MgAu6In [P-6m2]; DFT-PBEsol; unit cell volume (8 atoms) 139.3 Å³
Mo4SeTe7 [No. 6]; rev-vdW-DF2; unit cell volume (12 atoms) 297.3 Å³; volume per atom 24.78 Å³
BiGaCdTe2Se2 [No. 5]; SevenNet-l3i5 (machine-learned potential); unit cell volume (Z = 2) 413.9 Å³; volume per atom 29.57 Å³
double half-Heusler InNi2Ti2Sb; DFT-r2SCAN; unit cell volume (Z = 4) 411.6 Å³